First-principles data

formula & space group & method & result \\
\hline
α-zirconium monosilicide & Pnma & PET-MAD-S 1.6 (machine-learned potential) & unit-cell volume 141.6 Å³; number of formula units Z 4 \\
CH3SiNO & Pnma & SevenNet-l3i5+D3(BJ) (machine-learned potential) & volume of the unit cell (28 atoms) 404.9 Å³ \\
Ti3Ru & Fm-3m & DFT-PBEsol & conventional cell volume 239.8 Å³; number of formula units Z 4 \\
C52H62Si2 & P-1 & r2SCAN+D3(BJ) & unit-cell volume (Z = 1) 1053 Å³ \\
trisodium borate & P21/c & DFT-r2SCAN & unit-cell volume (28 atoms) 333.8 Å³ \\
PtPd5 & C2/m & MACE-MPA-0 (machine-learned potential) & volume of the conventional unit cell (12 atoms) 185.4 Å³ \\
BeTi8Sn7F48 & Fm-3m & PBE0 & unit cell volume 4713 Å³; number of atoms in the cell 256 \\
Ir4RhAl5 & P4/m & DFT-r2SCAN & volume of the conventional unit cell 133.6 Å³; number of atoms in the cell 10 \\